DFT results

formula	space group	theory	result
TiTaO4	Cmmm	PBE	volume of the unit cell 137.3 Å³; number of atoms in the cell 12
CoSc2P	Amm2	r2SCAN	volume of the unit cell (Z = 2) 133.8 Å³
Sc5GeS4	I4/m	r2SCAN+D3(BJ)-ATM	volume of the unit cell (Z = 2) 362.7 Å³; volume per atom 18.13 Å³
Pd14PtFe	Amm2	EAM (force field)	volume of the unit cell 465.6 Å³; number of atoms in the cell 32; volume per atom 14.55 Å³